La3CuGeSe7 [P63, #173] (temp. 600 K) was studied in r2SCAN+rVV10, where its lattice thermal conductivity equals 0.97 W/(m K), its isotopically pure lattice thermal conductivity equals 0.97 W/(m K), its lattice thermal conductivity in 100 nm grains equals 0.79 W/(m K), its lattice thermal diffusivity equals 0.60 mm²/s, its isochoric heat capacity equals 1.61 MJ/(m³ K) and its heat capacity weighted anharmonic linewidth percent of frequency equals 5.2.
Within r2SCAN meta-GGA, Ni2VGa [P4/mmm] is found to have a mean interband ε2 from 800 to 2500 nm of 34.
Sc2SnO2 [I4/mmm, #139] was studied in r2SCAN meta-GGA, where its density of states within about 0.4 eV of the Fermi level equals 0.142 states/eV per atom.
Ag6InGa [P4/mmm, #123] was studied in r2SCAN meta-GGA, where its mean Bader charge (Ag) equals -0.11 e, its mean Bader charge (In) equals 0.44 e and its mean Bader charge (Ga) equals 0.25 e.